According to r²SCAN+U, scaled to measurement, KCa7InSn6Te7O42 (space group P3) (ion: Mn2+) has a r2SCAN+U-derived photon energy of Mn(II) emission of 2.51 eV.